First-principles data

* cubic RuSi(110)/trigonal SiO2(01-11) heterojunction: r2SCAN+rVV10 with HSE06 band edges valence-band edge of RuSi above that of SiO2 4.06 eV, conduction-band edge of RuSi above that of SiO2 -3.11 eV
* BaMn3Se4 [P3_121]: r2SCAN theoretical minimum direct band gap 2.05 eV
* Ba3Nb2O2(PO4)4 [P-1], free carriers (electrons): HSE06 + spin-orbit coupling (remark: The electrons are so heavy that they may hop rather than move in bands, which the calculation assumes) Seebeck coefficient at 900 K and a carrier concentration of 1e+18 cm⁻³ -781 uV/K, Seebeck coefficient at 900 K and a carrier concentration of 1e+19 cm⁻³ -583 uV/K, Seebeck coefficient at 900 K and a carrier concentration of 1e+20 cm⁻³ -384 uV/K, Seebeck coefficient at 900 K and a carrier concentration of 1e+21 cm⁻³ -177 uV/K
* ordered BaAg2Sn1.5Ge0.5 [P-4m2]: r2SCAN ⟨q_Bader⟩(Ba) 1.29 e, ⟨q_Bader⟩(Ag) -0.47 e, ⟨q_Bader⟩(Sn) -0.13 e, ⟨q_Bader⟩(Ge) -0.31 e
* Cd2ZnS3 [Imm2]: HSE06 theoretical minimum direct band gap 2.37 eV, theoretical SOC-corrected band gap 2.36 eV
* Zr4AuIn3 [P4/mmm]: r2SCAN+rVV10 shear elastic modulus 55 GPa, E 141 GPa
* KVOF4 [P21/c]: r2SCAN upper limit of the phonon spectrum 1100 1/cm, frequency of the uppermost LO branch as q → 0 1100 1/cm, mean vibrational frequency 308 1/cm, Debye temperature Θ_D based on the mean phonon frequency ⟨ω⟩ 591 K, largest gap in the phonon spectrum 324 1/cm, vibrational zero-point energy 57.3 meV/atom
* V2Pd2C [R-3m]: r2SCAN slope of ln(magnetic moment) vs. ln(volume) 16.4, modulus of hydrostatic compression 202 GPa